monoclinic K2PdH2F8 (P21/c) was studied in r2SCAN shifted to the HSE06 gap, where its refractive index n along [010] at λ = 589 nm equals 1.53, its principal index of refraction at λ = 589 nm with vibration direction 4° from c equals 1.55 and its refractive index (589 nm, nearly ⊥ bc plane) equals 1.56.
Within PBEsol with spin–orbit coupling, maldonite (Au2Bi) is found to have a T_c (μ* = 0.10) of 1.0 K and a T_c (μ* = 0.16) of 0.40 K.
Within DFT-r2SCAN, cubic Ba2PtInO6 (Fm-3m) is found to have a real dielectric function ε_1(633 nm) of 4.4 and an Im(ε) at 633 nm of 2.3.
Within r2SCAN+U, rhombohedral BiNiIn2O6 (R3) (for T = 300 K) is found to have a phonon frequency below which 50% of the heat is carried for a grain size of 100 nm of 56 cm^-1 and a phonon frequency below which 90% of the heat is carried for a grain size of 100 nm of 170 cm^-1.
Within r2SCAN+rVV10, BeAl2O4(100) grown on AlInN2(110) [wurtzite (10-10)] is found to have a work of separation W_sep of 2.84 J m⁻², a smallest cross-interface atomic separation of 1.85 Å and an interface dipole barrier of -0.30 eV.
Within SevenNet-l3i5 (machine-learned potential), tetragonal NbRh (P4/mmm) (+0.8% isotropic strain within the (100) plane) is found to have a lowest ω_opt(Γ) (< 0 if imaginary) of 82.82 cm^-1.
The (20-1) facet of monoclinic Ca2NbN3 (C2/c) (N termination above Ca2NbN, from the bulk band edges) was studied in DFT-HSE06, where its surface IP equals 3.88 eV.
tetragonal Ti5CoNi4 (P4/mmm) was studied in DFT-r2SCAN, where its ħω_p (intraband, unscreened) equals 4.44 eV, its smallest principal Drude plasma energy ħω_p equals 2.80 eV, its energy of the lowest plasmon mode equals 15.46 eV, its solar-weighted absorptance of an optically thick sample equals 44 %, its visible light transmittance of a 10 nm film equals 31 % and its width of the photon-energy range with hyperbolic dispersion equals 0.00 eV.
A dilute Cu impurity in cubic ordered InSb0.25As0.75 (P-43m) was studied in r2SCAN+rVV10 (remark: it replaces In; with a chemical potential of -0.4 eV for the replaced atom), where its solution energy E_sol (elemental solute reference) equals 1.35 eV.
Within BEEF-vdW, the (100) facet of tetragonal CrSnO4 (I-4m2) (3.8 Å thin film) is found to have a surface electron affinity χ of 6.16 eV.
Sb occupying the Si site at the junction of C49 TiSi2(010) with Si(001) (sheet concentration of 1.69×10¹⁴ atoms/cm²) was studied in DFT-r2SCAN (remark: the contact is strongly strained; the reference site may not be converged; a lone dopant may differ; an idealized interface; this method failed its lab check), where its E_seg (from bulk Si) equals -1.11 eV, its E_seg (bulk C49-TiSi2 → interface) equals -2.02 eV and its dopant partition energy in C49-TiSi2 relative to the interior of silicon equals 0.91 eV.
Tm3O4Cl (Cmcm) was studied in DFT-r2SCAN, where its hole effective mass along a equals 1.3 m_e, its m*_h,b equals 2.0 m_e and its m*_h,∥c equals 4.4 m_e.
rhombohedral Hf3TaC4 (R-3m) was studied in DFT-r2SCAN, where its reflection dip wavelength λ_dip equals 720 nm and its R_min at the reflectivity dip equals 32 %.
Within DFT-r2SCAN, UAu4Al (F-43m) is found to have a mean density of states in a window of roughly ±0.2 eV centred on E_F of 1.273 states/eV per atom, a degree of spin polarisation around E_F of 87.72 % and a maximum atom-resolved spin moment of 2.721 Bohr magnetons.
cubic Cr23C6 (Fm-3m) was studied in DFT-HSE06, where its μ_spin(Cr) equals 3.62 Bohr magnetons.
Li_Zn in rhombohedral ordered Cd0.8Zn0.2S (R3m) (in the growth limit that most favours this defect) was studied in r2SCAN with HSE06 band edges, where its formation energy at the VBM for charge state +1 equals 0.60 eV, its formation energy at the VBM for charge state 0 equals 0.76 eV and its formation energy at the VBM for charge state -1 equals 1.12 eV.
a La(111)/anti-rutile-structured Ti2N(110) stack was studied in r2SCAN+rVV10, where its work of separation W_sep equals 2.53 J m⁻², its work of adhesion W_ad (at most 2γ_metal) equals 1.70 J m⁻², its angle of contact equals 0 ° and its interfacial separation equals 2.03 Å.
Within DFT-r2SCAN, rhombohedral Ag2PbMnCl6 (R-3) is found to have an average volume per atom of 26.0 Å³ per atom.
Within DFT-r2SCAN, trigonal Ba3Bi2TeO9 (P-3c1) is found to have a clamped-ion dielectric permittivity ε(∞) of 5.01, an ionic dielectric constant ε_ion of 28.9, a refractive index of 2.24, a Δn of 0.069, a reflectivity below the band gap of 0.146 and a high-frequency polarizability α_∞ of 33.8 Å³ per formula unit.
Sr2PAt (R-3m) was studied in r2SCAN+rVV10 shifted to the HSE06 gap, where its ordinary refractive index at 589 nm equals 2.62 and its refractive index n_c at 589 nm equals 2.59.
Within r2SCAN+rVV10, a Pt(111)/In2O3(11−20) (corundum type) stack (remark: this method failed a lab check: a work of adhesion's change between two substrates) is found to have a work of separation W_sep of 1.63 J m⁻², a work of adhesion W_ad (at most 2γ_metal) of 1.63 J m⁻² and an angle of contact of 103 °.
monoclinic C6H11Cl13N2Zn6 (C2) was studied in r2SCAN+rVV10, where its convex hull distance ΔE_hull equals 89 meV/atom, its atomization energy per atom equals 3.65 eV atom⁻¹ and its density equals 2.53 g/cm³.
cubic K6OSI2 (Fm-3m) was studied in mBJ, where its calculated VBM–CBM gap equals 3.41 eV.
orthorhombic La3OsO7 (Cmcm) was studied in r2SCAN and HSE06, where its static relative permittivity equals 36.0.
orthorhombic KCd2InTe2Se2 (Fmm2) was studied in DFT-r2SCAN, where its hole effective mass m_h* harmonically averaged over directions equals 0.438 m_e and its highest Γ-point phonon frequency of the simulation cell equals 222.6 cm^-1.
Within r2SCAN+rVV10, monoclinic C2H4N8O2Zn (C2/c) is found to have an electric field gradient V_zz at Zn of 2.36 ×10²¹ V/m², an EFG asymmetry (Zn) of 0.70, a magnitude of the Zn quadrupole coupling constant of 6.98 MHz, a highest zero-field quadrupole resonance frequency of the Zn nuclei of 1.94 MHz, an electric field gradient V_zz at C of -1.11 ×10²¹ V/m² and an EFG asymmetry (C) of 0.87.
Within DFT-r2SCAN, rhombohedral Zr2VAl3 (R-3m) (+2.4% [0001] uniaxial strain, lateral dimensions fixed) is found to have a mean density of states in a window of roughly ±0.2 eV centred on E_F of 0.731 states/eV per atom, a degree of spin polarisation around E_F of 2.41 %, a maximum atom-resolved spin moment of 1.508 Bohr magnetons, an E(ε) − E(0) of 7.061 meV/atom and a uniaxial stress (+ tensile, − compressive) of 5.158 GPa.
Measurements on MgTe (P63mc) find a static permittivity of 6.1 (β, wurtzite). wurtzite magnesium telluride (P63mc) was studied in DFT (LDA), where its static relative permittivity equals 7.9.
Within DFT-r2SCAN, La2MgPtO6 (P21/c) is found to have a root-mean-square displacement of platinum atoms along a at 298 K of 0.053 Å, a r.m.s. amplitude of vibration of platinum parallel to the b axis at 298 K of 0.052 Å, a √⟨u_c²⟩ of Pt at 298 K of 0.053 Å, a root-mean-square displacement of oxygen atoms along a at 298 K of 0.082 Å, a r.m.s. amplitude of vibration of oxygen parallel to the b axis at 298 K of 0.086 Å and a √⟨u_c²⟩ of O at 298 K of 0.084 Å.
tetragonal AgCuGa2Se4 (I-4) was studied in r2SCAN with spin–orbit coupling, where its valence-band split-off energy equals 0.15 eV, its valence-band spin splitting equals 10 meV, its k-linear spin-splitting coefficient of the valence band equals 0.24 eV Å, its magnitude of the conduction-band spin splitting equals 0.00 meV and its coefficient α of the linear-in-k spin splitting in the conduction band equals 0.11 eV Å.
Within DFT-r2SCAN, PrNdN2 (R-3m) is found to have an effective hole mass parallel to the ab plane of 0.42 m_e and a m*_h,∥c of 0.43 m_e.
Within DFT-PBEsol, La2BiO2 (I4/mmm) (+1.12% shear strain between [001] and [100]) is found to have a mean density of states in a window of roughly ±0.2 eV centred on E_F of 0.157 states/eV per atom, an E(ε) − E(0) of 0.226 meV/atom and a shear stress σ_s of 0.282 GPa.